First-principles data

| Formula | Space group | System | Theory | Result |
|---|---|---|---|---|
| CH4N2S | P21/c | - | HSE06+D3 | distance from S to its farthest first-shell neighbor 1.624 Å |
| In3S4 | Cmmm, No. 65 | -3% uniaxial deformation along [010] | r²SCAN | distance from S to its farthest first-shell neighbor 2.757 Å; mean strain normal to the load axis 0.860 % |